Within HSEsol, Ti2Co4Al3 [P-3m1] is found to have a unit cell volume (Z = 1) of 114.6 Å³ and a volume per atom of 12.74 Å³.
Cs2Ni2CoS4 [Fmmm] was studied in HSE, where its cell volume equals 910.3 Å³, its number of formula units Z equals 4 and its volume per atom equals 25.29 Å³.
Li4Hg2Al2SiS9 [C2] was studied in r²SCAN, where its cell volume (Z = 2) equals 753.8 Å³.
Within r²SCAN, FeRh6B3 [Cm] is found to have a conventional cell volume (40 atoms) of 456.4 Å³.
ordered Ba0.5Ca0.5 [Pm-3m] was studied in LDA, where its volume of the conventional unit cell (2 atoms) equals 92.41 Å³.
Within CHGNet 0.3.0 (machine-learned potential), BaPbLu4O8 [Amm2] is found to have a volume of the conventional unit cell of 416.4 Å³ and a number of formula units Z of 2.
K2NaUBr6 [P21/c] was studied in r²SCAN+U, where its volume of the unit cell (Z = 2) equals 692.4 Å³ and its volume per atom equals 34.62 Å³.
Within PBEsol+D3(BJ), Hg3ZnS4 [R3m] is found to have a unit cell volume (hexagonal axes) of 566.7 Å³ and a number of formula units Z of 3.
Within GGA-PBE, Hf (hafnium metal) [Fm-3m] is found to have a unit cell volume (4 atoms) of 90.38 Å³ and a volume per atom of 22.59 Å³.
ordered Mg0.5Zn0.5BeSe2 [I-4] was studied in LDA, where its cell volume equals 313.6 Å³ and its number of atoms in the cell equals 16.
Within PET-OMat-S (machine-learned potential), Pt2Pd2Sn [C2/m] is found to have a cell volume V (10 atoms) of 163.5 Å³ and a volume per atom of 16.35 Å³.
InP [P-6m2] was studied in GFN1-xTB (tight binding), where its cell volume V equals 41.61 Å³ and its number of formula units Z equals 1.
Hf3ZrO8 [Cc] was studied in SevenNet-0+D3(BJ) (machine-learned potential), where its unit cell volume equals 479.6 Å³, its number of formula units Z equals 4 and its volume per atom equals 9.991 Å³.
Within r²SCAN, CrFeCo14 [P4/mmm] is found to have a cell volume (16 atoms) of 176.5 Å³.
InGa2AlSb4 [Cm] was studied in GGA-PBEsol, where its volume of the unit cell equals 482.0 Å³ and its number of formula units Z equals 2.
Within GGA-PBEsol, AgCuAl2 [R3m] is found to have a unit-cell volume (hexagonal axes) of 177.7 Å³ and a number of atoms in the cell of 12.
Within OFR2, SrTiSb [I4/mmm] is found to have a volume of the conventional unit cell (12 atoms) of 323.4 Å³.
Na3Ca2Ac3S8 [R-3m] was studied in r²SCAN, where its unit cell volume (hexagonal axes, 48 atoms) equals 1266 Å³ and its volume per atom equals 26.37 Å³.
Y2CoCuC [P4/mmm] was studied in PET-OMat-S (machine-learned potential), where its unit cell volume (5 atoms) equals 87.73 Å³.
Ba2ThCu2S5 [C2/m] was studied in HSE, where its unit cell volume equals 483.0 Å³ and its number of atoms in the cell equals 20.
Within GGA-PBEsol, CuAg6Bi2 [P-62m] is found to have a unit cell volume of 175.2 Å³, a number of atoms in the cell of 9 and a volume per atom of 19.46 Å³.
Within LDA, Mg2Zn2S3Se [Pm] is found to have a unit cell volume of 168.3 Å³ and a number of atoms in the cell of 8.
Within r²SCAN, K3Na2LiAsP17 [P1] is found to have a cell volume V (24 atoms) of 620.2 Å³.
RuCoGa2 [P4/mmm] was studied in GGA-PBE, where its cell volume (4 atoms) equals 52.14 Å³.